[DFT (r2SCAN)] TiSn (Pnma): DOS at EF with SOC = 0.31 per eV per atom
[r2SCAN+rVV10] RbPuI₆ (C2/m): DOS at EF with SOC = 0.65 per eV per atom
[DFT (r2SCAN)] Fe₄Pd₁₅Sb (P4/mmm): DOS at EF with SOC = 0.45 per eV per atom
[DFT (r2SCAN)] Zn₁₂Bi (I4/mmm): DOS at EF with SOC = 0.31 per eV per atom
[DFT (r2SCAN)] TaFeGe (P6̄2m): DOS at EF with SOC = 0.46 per eV per atom
[DFT (r2SCAN)] Ca₂Pd₅SnGe₂ (P4/mbm): DOS at EF with SOC = 0.41 per eV per atom
[DFT (r2SCAN)] HfNiPt6 (P4/mmm): DOS at EF with SOC = 0.95 per eV per atom, cohesive energy Ec including the spin-orbit interaction = 5.78 eV per atom
[r2SCAN+rVV10] SbP2 (C2/m): DOS at EF with SOC = 0.09 per eV per atom
[DFT (r2SCAN)] LaNi₂Au₃ (Imm2): DOS at EF with SOC = 0.25 per eV per atom
[r2SCAN+U] CuIr₂O₆ (P321): DOS at EF with SOC = 0.62 per eV per atom
[DFT (r2SCAN)] TiAu₂Zn₆ (C2/m): DOS at EF with SOC = 0.31 per eV per atom
[DFT (r2SCAN)] NiCu3Au2 (Cmmm): DOS at EF with SOC = 0.33 per eV per atom
[DFT (r2SCAN)] FePt₅P (P4/mmm): DOS at EF with SOC = 0.25 per eV per atom, cohesive energy Ec including the spin-orbit interaction = 5.19 eV per atom
[DFT (r2SCAN)] LiPaIr (P4/nmm): DOS at EF with SOC = 0.51 per eV per atom
[DFT (r2SCAN)] Y₈Ge₅Bi (I4̄): DOS at EF with SOC = 0.50 per eV per atom
[DFT (r2SCAN)] Sc2Ti2Sb2N (I4/mmm): DOS at EF with SOC = 0.48 per eV per atom
[DFT (r2SCAN)] Pd₈Bi (I4/mmm): DOS at EF with SOC = 1.00 per eV per atom
[DFT (r2SCAN)] LaPd₄Sn₁₂ (Im3̄): DOS at EF with SOC = 0.46 per eV per atom
[DFT (r2SCAN)] SrCaAu2Ge2 (P-3m1): DOS at EF with SOC = 0.37 per eV per atom
[DFT (r2SCAN)] MnFeSn₄ (I422): DOS at EF with SOC = 0.46 per eV per atom
[DFT (r2SCAN)] CrRhPdPt (P4mm): DOS at EF with SOC = 0.79 per eV per atom
[DFT (r2SCAN)] TaNi₆Al (P4/mmm): DOS at EF with SOC = 0.13 per eV per atom, cohesive energy Ec including the spin-orbit interaction = 5.23 eV per atom
[DFT (r2SCAN)] Ca2PuIr2 (Immm): DOS at EF with SOC = 0.55 per eV per atom
[DFT (r2SCAN)] Co₂Ni₃Pt₄ (C2/m): DOS at EF with SOC = 0.80 per eV per atom, cohesive energy Ec including the spin-orbit interaction = 4.91 eV per atom
[DFT (r2SCAN)] Sc4Rh2CuAu (R-3m): DOS at EF with SOC = 0.57 per eV per atom
[DFT (r2SCAN)] SrZnSn (P6₃/mmc): DOS at EF with SOC = 0.25 per eV per atom
[DFT (r2SCAN)] AgPt(PO4)2 (P-1): DOS at EF with SOC = 0.34 per eV per atom
[DFT (r2SCAN)] LaAcSn₆ (P4/mmm): DOS at EF with SOC = 0.66 per eV per atom
[DFT (r2SCAN)] Ag₂ZrSn (P4/mmm): DOS at EF with SOC = 0.38 per eV per atom
[DFT (r2SCAN)] ScSbSe (P4/nmm): DOS at EF with SOC = 0.40 per eV per atom
[DFT (r2SCAN)] La₂Ir₄AuSn₃ (P4̄m2): DOS at EF with SOC = 0.55 per eV per atom
[DFT (r2SCAN)] CrTiVTe4 (Cm): DOS at EF with SOC = 0.27 per eV per atom